compound	symmetry	theory	remark	net magnetic moment [μB per atom]
orthorhombic lutetium arsenate	Cmcm	GGA-PBE	-	0.00
cubic Cr₅O₈	F4̄3m	r²SCAN	-	0.62
cubic PtVSc	F4̄3m	GGA-PBE	-	0.00
orthorhombic AlEuBS₄	I222	r2SCAN+rVV10	-	1.00
tetragonal AlNi₂Hf₂Sb	P4̄m2	r²SCAN	-	0.00
orthorhombic FeMn₂W₂B₅	Cmcm	r²SCAN	-	0.74
rhombohedral lead zinc tungstate	R3	r2SCANh	-	0.00
Na3BO3	Pnma	r²SCAN	-	0.00
hexagonal Cd₃Yb	P6₃/mmc	BEEF-vdW	-	0.00
Na3TbTl4	Im-3m	r²SCAN	4f moments left out	0.00
Zr2AsTe2	R-3m	vdW-DF-cx	-	0.00
tetragonal NiBaN	P4₂/mmc	r2SCAN+rVV10	-	0.00
cubic TlCsBr₃	Fm3̄m	r²SCAN	-	0.00
tetragonal Al₂Zn₂Th	I4/mmm	r²SCAN	-	0.00
rhombohedral Na₂MgC₂O₆	R3̄	GGA-PBE	-	0.00
trigonal Co₂NaS₂	P3̄m1	r²SCAN	the magnetic order is undecided	0.00
monoclinic TiAg₂Br₆	C2	r2SCAN+rVV10	-	0.00
tetragonal ferric arsenate	I4̄	r2SCAN+U	-	0.00
TaPt2	Immm	r²SCAN	-	0.00
orthorhombic Ga₂Mg	Pnma	r²SCAN	-	0.00
monoclinic ZrCaNI₃	P2₁/c	r2SCAN+rVV10	-	0.00
Cs2Mn2V2O9	R-3m	r2SCAN+U	-	0.00
monoclinic InBe₂F₇	C2	GGA-PBE	-	0.00
cubic potassium calcium fluoride	Pm3̄m	r2SCAN+rVV10	-	0.00